First-principles data

Crystal; Symmetry; System; expt.; Method; Result
Ra₂MgPoO₆; No. 225; -; -; r2SCAN; "volumetric mass density 8.69 g/cm3; energy above the convex hull of competing phases -52 meV atom⁻¹; cohesive energy per atom 4.59 eV per atom"
PuMnH8; P4/nnc; -; -; r2SCAN; "volumetric mass density 7.22 g/cm3; energy above the convex hull of competing phases 84 meV atom⁻¹; cohesive energy per atom 2.68 eV per atom"
B20 PtGa; -; -; -; r2SCAN; net spin moment 0.00 Bohr magnetons per atom
sulvanite-type copper tantalum sulfide; -; -; -; r2SCAN; calculated Kane energy EP of the lowest direct interband transition 0.02 eV
lead titanate (PbTiO₃); No. 99; biaxial ε∥ = +2%, (001) plane; -; PBEsol; "strain energy 5.524 meV atom⁻¹; average in-plane stress (σxx + σyy)/2 (tensile > 0) 3.885 GPa"
B3 beryllium selenide; -; -; -; WC; CBM effective mass 0.34 m_0
TiTaFe₃Al; No. 186; -; -; r2SCAN; "maximum on-site magnetic moment 2.08 μ_B; saturation magnetisation μ_0M_s 0.60 T; absolute value of the spin polarization at EF 38 %"
ThNb₂Si₂C; No. 123; -; -; r2SCAN+rVV10; highest nuclear quadrupole resonance frequency of ⁹³Nb 21.95 MHz
BaErFe₄O₇; No. 5; -; -; r2SCAN+U; "volumetric mass density 6.00 g/cm3; energy above the convex hull of competing phases 42 meV atom⁻¹"
TaVWC₂; No. 160; -; -; PET-OMat-S (machine-learned potential); lowest zone-centre optic mode frequency (negative when imaginary) 88.69 cm⁻¹
aluminum nitride (AlN); -; +3% [11-20] uniaxial strain; "unstrained AlN (P63mc): thermal conductivity 180 W/(m K) (substrate ceramic), thermal conductivity 180 W/(m K) (ceramic, sintered); unstrained AlN (hexagonal, P63mc): thermal conductivity 285 W/(m K)"; PBEsol; "lowest zone-centre optic mode frequency (negative when imaginary) 234.0 cm⁻¹; κl,avg (300 K) 269.8 W m-1 K-1; lattice thermal conductivity κ⊥ (normal to c) at 300 K 278.3 W m-1 K-1; lattice thermal conductivity parallel to c (300 K) 252.6 W m-1 K-1; directionally averaged lattice thermal conductivity at 300 K without isotope scattering 270.0 W m-1 K-1"
Nb2InC MAX phase; P63/mmc; -; -; r2SCAN; V/N 15.8 A^3/atom
La4PtO5; P-3m1; -; -; r2SCAN; "volumetric mass density 7.57 g/cm3; energy above the convex hull of competing phases 44 meV atom⁻¹; cohesive energy per atom 6.79 eV per atom"
Rb₂Bi₂S₃F₂; No. 12; -; -; r2SCAN+rVV10; calculated band gap 1.81 eV
Fe2MnAl; I4/mmm; -; -; r2SCAN; "volumetric mass density 6.35 g/cm3; energy above the convex hull of competing phases 79 meV atom⁻¹; cohesive energy per atom 4.14 eV per atom"
Cs₂RbInF₆; No. 225; -; -; r2SCAN; E_form -3.00 eV per atom